First-principles data

When Ca8P5 (Amm2) is calculated with r2SCAN+rVV10, the volume of the unit cell is 656.8 Å³ and the number of formula units Z is 2. When Sn<sub>2</sub>HfSr<sub>3</sub>O<sub>9</sub> (P4/mmm) is calculated with DFT-PBEsol, the volume of the conventional unit cell is 203.0 Å³ and the number of formula units Z is 1. We ran DFT-HSE06 on Ti2HfC (P63/mmc) and found that its conventional cell volume (Z = 2) is 122.0 Å³. When Au<sub>2</sub>GeMoO<sub>6</sub> (C222<sub>1</sub>) is calculated with r2SCAN+rVV10, the volume of the unit cell is 2187 Å³ and the number of formula units Z is 16. When C<sub>2</sub>HgN<sub>2</sub>Se<sub>2</sub> (P2<sub>1</sub>/c) is calculated with r2SCAN+D3(BJ), the unit cell volume (14 atoms) is 297.5 Å³. We ran DFT-r2SCAN on Ti<sub>3</sub>La<sub>2</sub>Rb<sub>2</sub>O<sub>10</sub> (I4/mmm) and found that its cell volume V is 464.8 Å³ and its number of formula units Z is 2. We ran PET-OMat-S (machine-learned potential) on VTa<sub>4</sub>TiC<sub>4</sub> (C2/m) and found that its unit cell volume is 245.4 Å³, its number of atoms in the cell is 20 and its volume per atom is 12.27 Å³. We ran DFT-r2SCAN on Ac<sub>2</sub>O<sub>2</sub>S (I4/mmm) and found that its unit cell volume (10 atoms) is 218.1 Å³ and its volume per atom is 21.81 Å³. We ran DFT-r2SCAN on Ga7Ta8ReF48 (P1) and found that its volume of the conventional unit cell is 1092 Å³ and its number of atoms in the cell is 64. We ran DFT-r2SCAN on Ag<sub>4</sub>SrGe<sub>3</sub> (P4/mmm) and found that its cell volume V is 165.9 Å³ and its number of atoms in the cell is 8. When NdNiPbSn (Cmcm) is calculated with DFT-r2SCAN, the cell volume is 380.2 Å³ and the number of formula units Z is 4. We ran DFT-r2SCAN on Mg<sub>30</sub>BaB<sub>42</sub> (P-62m) and found that its unit cell volume is 887.7 Å³, its number of formula units Z is 1 and its volume per atom is 12.16 Å³. We ran DFT-r2SCAN on SrNi2SiGe (I4mm, tetragonal) and found that its unit cell volume is 173.4 Å³ and its number of formula units Z is 2. When Au<sub>4</sub>Rb<sub>3</sub>Cs (R-3m) is calculated with PET-OMat-S (machine-learned potential), the unit cell volume (hexagonal axes) is 917.2 Å³ and the number of formula units Z is 3. We ran r2SCAN0 on Cu3SbSe3 (Pnma) and found that its unit cell volume (Z = 4) is 586.9 Å³ and its volume per atom is 20.96 Å³. When AgSbS (C2/m) is calculated with DFT-PBEsol (remark: doubtful: it relaxed to a cell whose proportions differ from the given one's by over 8%), the conventional cell volume is 271.9 Å³, the number of atoms in the cell is 12 and the volume per atom is 22.66 Å³. We ran MACE-MPA-0 (machine-learned potential) on Ga<sub>3</sub>O<sub>4</sub> (Fd-3m) and found that its cell volume is 633.3 Å³ and its number of atoms in the cell is 56. We ran DFT (LDA) on Pt<sub>9</sub>RuW<sub>2</sub> (P4/mmm) and found that its conventional cell volume (Z = 1) is 176.8 Å³. When Ta<sub>2</sub>LaLi<sub>2</sub>O<sub>7</sub> (I4/mmm) is calculated with DFT-r2SCAN, the conventional cell volume (24 atoms) is 287.5 Å³. We ran HSE03 on NpBr<sub>3</sub> (neptunium tribromide) (P6<sub>3</sub>/m) and found that its volume of the conventional unit cell (Z = 2) is 243.3 Å³. When Zr<sub>4</sub>Si<sub>4</sub>Te<sub>2</sub>SeS (Ama2) is calculated with DFT-PBEsol, the cell volume V (48 atoms) is 925.7 Å³. When MoCuF<sub>6</sub> (R-3) is calculated with DFT-r2SCAN, the volume of the conventional unit cell (hexagonal axes, Z = 3) is 305.6 Å³. When delta-YH2 (Fm-3m) is calculated with SevenNet-l3i5 (machine-learned potential), the unit-cell volume (Z = 4) is 141.4 Å³. We ran DFT-PBEsol on Sn<sub>2</sub>Ge<sub>3</sub>STe<sub>4</sub> (Cm) and found that its unit cell volume is 531.9 Å³, its number of formula units Z is 2 and its volume per atom is 26.59 Å³.